Formula; Functional; Result
β-MgMoO₄; r2SCAN+U; "unit cell volume 642.7 Å³; number of atoms in the cell 48"
beta-tungsten oxide (W₁₀O₂₉); PBE+U; "unit cell volume 1113 Å³; number of atoms in the cell 78; volume per atom 14.27 Å³"